## 211 MAX phase vanadium aluminum carbide, Si atom occupying a C lattice site, 1 out of 8
HSE06 hybrid DFT results
N(E) within ~0.4 eV of E$_{F}$: 0.445 states/eV per atom

## TiCoRhSi (Cmmm), ε$_{biax}$ = +2% in the (001) plane, all other strains zero
WC results
N(E) within ~0.4 eV of E$_{F}$: 0.674 states/eV per atom

## CoAuAg4Sn6 (P-3m1), on the lattice of CoAuCu4Sn6
DFT (PBEsol) results
N(E) within ~0.4 eV of E$_{F}$: 0.390 states/eV per atom

## Nb$_{6}$Mo$_{5}$Mn (Immm), neutral Mo monovacancy (site 3 of 3), 24 atoms per supercell
r2SCAN+rVV10 results
N(E) within ~0.4 eV of E$_{F}$: 0.749 states/eV per atom

## MgLaZn2In (I-4m2), Pb substituting for In, 1 in 5
HSE06 hybrid DFT results
N(E) within ~0.4 eV of E$_{F}$: 0.409 states/eV per atom

## Ni$_{4}$Cu$_{5}$Al$_{3}$ (P3m1)
HSE06 hybrid DFT results
N(E) within ~0.4 eV of E$_{F}$: 0.321 states/eV per atom

## cubic perovskite barium bismuthate, at a pressure of 4.5 GPa
HSE06 hybrid DFT results
remark: doubtful: the cells may differ in a second way, such as a distortion that only some of them made, so their differences needn't come from the stated change
N(E) within ~0.4 eV of E$_{F}$: 0.112 states/eV per atom

## Hg$_{4}$Sn$_{2}$S$_{3}$Te$_{3}$ (P3m1)
mTASK results
N(E) within ~0.4 eV of E$_{F}$: 0.252 states/eV per atom